Computed values

DFT (r2SCAN) predicts that a (110)-oriented surface of pyrite-type PtP<sub>2</sub> (P termination above Pt<sub>2</sub>P<sub>2</sub>) has an outer atoms move out from slab middle (P) of -0.03 Å.
r2SCAN+rVV10 predicts that a (100)-oriented surface of tetragonal Sr<sub>2</sub>CaSbN [P4/mmm] (a half-occupied layer of SrCaN termination above SrSb) has an outer atoms move out from slab middle (Sr) of -0.18 Å, an outer atoms move out from slab middle (Ca) of -0.12 Å and an outer atoms move out from slab middle (N) of -0.12 Å.
DFT (r2SCAN) predicts that a (100)-oriented surface of monoclinic Tm<sub>2</sub>Mo<sub>2</sub>C<sub>3</sub> [C2/m] (a half-occupied layer of C termination above Tm) has an outer atoms move out from slab middle (C) of -0.29 Å.
r2SCAN+rVV10 predicts that a (10-1)-oriented surface of monoclinic BiIn<sub>2</sub>GaS<sub>6</sub> [P2<sub>1</sub>/m] (S (out of InS) termination above In (out of InS) and S) has an outer atoms move out from slab middle (S) of -0.68 Å.
r2SCAN+U predicts that a (010)-oriented surface of monoclinic FeP<sub>3</sub>O<sub>11</sub> [C2/c] (O (out of PO<sub>3</sub>) termination above 2 O, 2 O (out of PO<sub>3</sub>), 2 P, a half-occupied layer of O, 2 O, PO (out of PO<sub>3</sub>), 2 O, 2 Fe, 2 O, 2 O, PO<sub>2</sub> (out of PO<sub>3</sub>) and 2 P) has an outer atoms move out from slab middle (O) of -0.08 Å.
DFT (r2SCAN) predicts that a (101)-oriented surface of tetragonal Pr<sub>2</sub>BiO<sub>2</sub> [I4/mmm] (a half-occupied layer of Bi termination above O) has an outer atoms move out from slab middle (Bi) of -0.68 Å.
DFT (r2SCAN) predicts that a (001)-oriented surface of tetragonal LaPd<sub>2</sub>Ge<sub>2</sub> [I4/mmm] (a half-occupied layer of La termination above Ge) has an outer atoms move out from slab middle (La) of -0.37 Å.
DFT (r2SCAN) gives a (110)-oriented surface of cubic CaPb<sub>3</sub> [Pm-3m] (a half-occupied layer of Pb termination above CaPb) an outer atoms move out from slab middle (Pb) of -0.17 Å.
DFT (r2SCAN) predicts that a (01-12)-oriented surface of rhombohedral Ca<sub>3</sub>(BO<sub>3</sub>)<sub>2</sub> [R-3c] (O termination above Ca) has an outer atoms move out from slab middle (O) of -0.06 Å.
DFT (r2SCAN) predicts that a (0001)-oriented surface of D019 YAl<sub>3</sub> [P6<sub>3</sub>/mmc] (YAl<sub>3</sub> termination above YAl<sub>3</sub>) has an outer atoms move out from slab middle (Y) of -0.07 Å and an outer atoms move out from slab middle (Al) of 0.06 Å.
DFT (r2SCAN) gives a (10-1)-oriented surface of monoclinic Cu<sub>2</sub>MoO<sub>5</sub> [C2/m] (O termination above O) an outer atoms move out from slab middle (O) of 0.02 Å.
r2SCAN+rVV10 predicts that a (110)-oriented surface of tetragonal In<sub>2</sub>TeS<sub>2</sub> [I4<sub>1</sub>md] (In termination above a half-occupied layer of S and Te) has an outer atoms move out from slab middle (In) of -0.42 Å.